First-principles data

Ru2 Si1 [Fm-3m]
functional: DFT-LDA
volume of the conventional unit cell (Z = 4): 169.5 Å³
volume per atom: 14.12 Å³

Hf1 In2 Nb3 [P1]
functional: r2SCAN meta-GGA
volume of the conventional unit cell (Z = 2): 236.1 Å³

TiAl [P-6m2]
functional: DFT (PBE)
volume of the conventional unit cell: 33.42 Å³
number of atoms in the cell: 2

Cd2 Pt5 U1 [P4/mmm]
functional: r2SCAN meta-GGA
volume of the conventional unit cell: 140.1 Å³
number of atoms in the cell: 8

Ga4 Pt3 Y1 [P4/mmm]
functional: r2SCAN meta-GGA
volume of the conventional unit cell: 145.4 Å³
number of atoms in the cell: 8

TiCo4Zn3 [I4/mmm]
functional: r2SCAN meta-GGA
volume of the conventional unit cell: 193.6 Å³
number of formula units Z: 2

Au1 Ga12 Pt1 Sr2 [I4/mmm]
functional: PET-OMat-S (machine-learned potential)
volume of the conventional unit cell: 662.2 Å³
number of atoms in the cell: 32

S5 Ta2 [C2/c]
functional: r2SCAN+rVV10
volume of the conventional unit cell (Z = 4): 581.8 Å³
volume per atom: 20.78 Å³

C2 Hf1 Zr1 [R3m]
functional: WC
volume of the conventional unit cell (hexagonal axes): 382.3 Å³
number of formula units Z: 6

perovskite-type rubidium niobate [Amm2]
functional: DFT (PBEsol)
volume of the conventional unit cell: 134.4 Å³
number of atoms in the cell: 10
volume per atom: 13.44 Å³

Al3 N2 P1 [P3m1]
functional: vdW-DF-C09
volume of the conventional unit cell (Z = 1): 80.63 Å³

Cu1 Lu3 Ru2 [P4/mmm]
functional: r2SCAN meta-GGA
volume of the conventional unit cell (6 atoms): 111.2 Å³
volume per atom: 18.53 Å³

LiSrB3S6 [Cc]
functional: r2SCAN+rVV10
volume of the conventional unit cell: 900.2 Å³
number of atoms in the cell: 44

As1 F7 Ge1 [R3m]
functional: rev-vdW-DF2
volume of the conventional unit cell (hexagonal axes): 497.9 Å³
number of atoms in the cell: 27

YTeF [P4/nmm]
functional: SevenNet-l3i5 (machine-learned potential)
volume of the conventional unit cell (Z = 2): 129.2 Å³

Ge3 Si1 Sn2 [Cm]
functional: PET-OMat-S (machine-learned potential)
volume of the conventional unit cell (12 atoms): 325.3 Å³

Al1 Cl4 F4 Rb2 Sc1 [I4/mmm]
functional: PET-MAD-S 1.6 (machine-learned potential)
volume of the conventional unit cell: 506.9 Å³
number of formula units Z: 2

Cu3 Pd1 [I4/mmm]
functional: r2SCAN meta-GGA
volume of the conventional unit cell (Z = 2): 99.12 Å³

η-AuSn4 [Ccce]
functional: PET-MAD-S 1.6 (machine-learned potential)
volume of the conventional unit cell (20 atoms): 511.7 Å³
volume per atom: 25.58 Å³

DyZr2N3 [P-3m1]
functional: optB86b-vdW+U
remark: doubtful: the cell isn't fully relaxed
volume of the conventional unit cell: 76.84 Å³
number of atoms in the cell: 6

Sb2 Sn1 Te4 [R-3m]
functional: rev-vdW-DF2
volume of the conventional unit cell (hexagonal axes, Z = 3): 685.3 Å³
volume per atom: 32.63 Å³

As1 Ca8 Sb5 [I-4]
functional: r2SCAN+rVV10
volume of the conventional unit cell: 814.8 Å³
number of atoms in the cell: 28
volume per atom: 29.10 Å³

ScTi2N3 [P-3m1]
functional: r2SCAN+SOC
volume of the conventional unit cell: 60.10 Å³
number of atoms in the cell: 6
volume per atom: 10.02 Å³

Ir1 Ru1 [P-3m1]
functional: DFT (PBEsol)
volume of the conventional unit cell (4 atoms): 54.86 Å³

Hg2GaAlS4 [I-4]
functional: MACE-MPA-0 (machine-learned potential)
remark: doubtful: it relaxed to a cell whose proportions differ from the given one's by over 8%
volume of the conventional unit cell (16 atoms): 400.0 Å³

Cu1 Rh1 [P4/nmm]
functional: PET-OMAD-S (machine-learned potential)
volume of the conventional unit cell: 50.21 Å³
number of atoms in the cell: 4
volume per atom: 12.55 Å³

Pa1 Rb2 Se6 Ta1 [P63mc]
functional: DFT (PBEsol)
volume of the conventional unit cell: 609.6 Å³
number of formula units Z: 2

Al1 Be2 Cu1 O4 [P-3m1]
functional: r2SCAN+U
volume of the conventional unit cell (Z = 1): 66.48 Å³

F6 Sr2 Zn1 [I4/mmm]
functional: DFT (PBEsol)
volume of the conventional unit cell (Z = 2): 244.3 Å³

KCaAs [P4/nmm]
functional: WC
volume of the conventional unit cell (6 atoms): 196.5 Å³

Al1 B1 N2 [R-3m]
functional: PET-OMAD-S (machine-learned potential)
volume of the conventional unit cell (hexagonal axes): 81.22 Å³
number of formula units Z: 3
volume per atom: 6.769 Å³

Cl1 I2 [C2]
functional: r2SCAN+D3(BJ)
remark: doubtful: it relaxed to a cell whose proportions differ from the given one's by over 8%
volume of the conventional unit cell (Z = 4): 460.3 Å³